DFT results

Crystal, Symmetry, System, Functional, Remark, Result
rhombohedral SrAu4P2, R-3m, -, r²SCAN+D3(BJ), -, density of states within about 0.2 eV of the Fermi level 0.170 states/eV per atom
tetragonal SrCo4P3, P4/mmm, with the lattice vectors of SrRh4P3, HSE06, -, density of states within about 0.2 eV of the Fermi level 0.283 states/eV per atom
BaLaNi2P2, P-3m1, -, HSE06, -, density of states within about 0.2 eV of the Fermi level 0.247 states/eV per atom
hexagonal HfPdNiAl, P-6m2, -, LDA (VWN), -, density of states within about 0.2 eV of the Fermi level 0.606 states/eV per atom
BaEr2MnO5, Immm, -, PBEsol, -, density of states within about 0.2 eV of the Fermi level 1.342 states/eV per atom; spin polarisation near the Fermi level -88.96 %; largest spin moment on one atom 3.222 μB
trigonal Co7RhNi2, P3m1, -, MVS, -, density of states within about 0.2 eV of the Fermi level 0.834 states/eV per atom; spin polarisation near the Fermi level -67.31 %; largest spin moment on one atom 1.963 μB
cubic Sc3SnO, Pm-3m, -, SCAN, -, density of states within about 0.2 eV of the Fermi level 0.955 states/eV per atom
tetragonal Sc3Ag2Zn, P4/mmm, -, HSE06, -, density of states within about 0.2 eV of the Fermi level 0.552 states/eV per atom; shear modulus (Hill average) 42.73 GPa; Young's modulus (Hill average) 109.2 GPa; elastic constant C11 118.8 GPa; elastic constant C12 63.03 GPa; elastic constant C13 66.01 GPa
trigonal Ga3AlN3As, P3m1, -, optB88-vdW, -, density of states within about 0.2 eV of the Fermi level 0.140 states/eV per atom
orthorhombic FeSbP, Pmn2_1, -, rSCAN, -, density of states within about 0.2 eV of the Fermi level 0.200 states/eV per atom
tetragonal Ce2Pt4ZnSn3, P-4m2, -2.25% biaxial (110) strain at constant perpendicular cell length, SOGGA11, -, density of states within about 0.2 eV of the Fermi level 1.851 states/eV per atom; spin polarisation near the Fermi level 53.21 %; largest spin moment on one atom 0.537 μB
orthorhombic Sc6CoNi, Pmmm, "uniaxial [010] strain of +2.4%, laterally clamped", PBEsol, -, "density of states within about 0.2 eV of the Fermi level 1.481 states/eV per atom; spin polarisation near the Fermi level 1.10 %; largest spin moment on one atom 0.266 μB; energy relative to the unstrained cell 4.061 meV/atom; uniaxial stress, positive in tension 2.905 GPa"
Fe4IrPdGe2, P-4m2, -, r2SCAN, -, density of states within about 0.2 eV of the Fermi level 0.428 states/eV per atom; spin polarisation near the Fermi level -3.81 %; largest spin moment on one atom 2.866 μB
YZrF6, Fm-3m, on the lattice of ScZrF6, SCAN, -, density of states within about 0.2 eV of the Fermi level 0.727 states/eV per atom
rhombohedral MoAg, R-3m, -, HSE06, -, density of states within about 0.2 eV of the Fermi level 0.545 states/eV per atom; mean Fermi velocity 8.489 10⁵ m/s
tetragonal Ru2CO, I4_1/amd, -, HISS, doubtful: it relaxed to a cell whose proportions differ from the given one's by over 8%, density of states within about 0.2 eV of the Fermi level 0.377 states/eV per atom